DFT results

crystal; space group; functional; result
La₂Ni₄CuAs₃; P4̄m2; r2SCAN meta-GGA; "Ni–As nearest-neighbor distance 2.38 Å; Ni–Cu nearest-neighbor distance 2.38 Å; La–Ni nearest-neighbor distance 3.15 Å"
NaCrHfO₄; Imma; r2SCAN+U; "Cr–O nearest-neighbor distance 2.03 Å; Hf–O nearest-neighbor distance 2.08 Å; Na–O nearest-neighbor distance 2.16 Å"
BaH₂I; Amm2; r2SCAN+rVV10; "shortest H–H bond length 0.75 Å; Ba–H nearest-neighbor distance 2.67 Å; H–I nearest-neighbor distance 3.22 Å"
MgRh₄; I4/m; r2SCAN meta-GGA; "shortest Rh–Rh bond length 2.64 Å; Mg–Rh nearest-neighbor distance 2.70 Å"
ZrP₂Se₆; R3; r2SCAN+rVV10; "P–Se nearest-neighbor distance 2.19 Å; Zr–Se nearest-neighbor distance 2.69 Å"
γ-lithium orthophosphate; -; r2SCAN meta-GGA; "P–O nearest-neighbor distance 1.54 Å; Li–O nearest-neighbor distance 1.92 Å"
Ta₈Mn; I4/mmm; r2SCAN meta-GGA; "Ta–Mn nearest-neighbor distance 2.80 Å; shortest Ta–Ta bond length 2.82 Å"
Zr₃MoRh₂; P4/mmm; r2SCAN meta-GGA; "Zr–Rh nearest-neighbor distance 2.81 Å; Zr–Mo nearest-neighbor distance 2.85 Å"